Calculations on FePd₃Sn₂ in Pnma with PBE yield a total magnetic moment of 0.00 μB/formula unit.